CdPdF6 [R-3], interstitial H, in the growth that favours it most by r2SCAN with HSE06 band edges → formation energy E_f of the defect with charge +1 for a Fermi level at the top of the valence band -1.54 eV, formation energy E_f of the defect with charge 0 for a Fermi level at the top of the valence band 0.91 eV, formation energy E_f of the defect with charge -1 for a Fermi level at the top of the valence band 4.30 eV